Computed values

## WN2 (space group P6422)
r²SCAN results
electron effective mass m*: 0.31 m0

## Ba2P7Cl (space group No. 11)
r2SCAN+rVV10 results
electron effective mass m*: 0.62 m0

## 9R-barium metasilicate
r²SCAN results
electron effective mass m*: 0.44 m0

## C10H19Cl2N5O2 (space group No. 4)
r2SCAN+rVV10 results
electron effective mass m*: 15.00 m0

## AgMg2AlO4 (space group No. 121)
HSE06 results
electron effective mass m*: 0.36 m0

## In8AsP3Sb4 (space group No. 5)
r²SCAN results
electron effective mass m*: 0.02 m0

## Hf2SnGeO8 (space group Cmm2)
PBEsol results
electron effective mass m*: 0.41 m0

## Pb2VO(SeO3)3 (space group P21/c)
r2SCAN+U results
electron effective mass m*: 12.00 m0